RPBE predicts that a (103)-oriented As$_2$CaNi$_2$ surface [I4/mmm] has an adsorption energy of whole H2O in RPBE of -0.48 eV.